First-principles data

Compound  Space group  Theory  Result
Rb2K2ZrPo4  P-42c  r2SCAN  cell volume V (72 atoms) 3424 Å³
V₃TiN₄  Pm3̄m  SevenNet-l3i5 (machine-learned potential)  cell volume V 72.10 Å³; number of formula units Z 1
Ni₅Lu  P6/mmm  MACE-MPA-0 (machine-learned potential)  cell volume V 79.66 Å³; number of atoms in the cell 6
RuSi₂  Fm3̄m  rSCAN  cell volume V (Z = 4) 179.8 Å³; volume per atom 14.98 Å³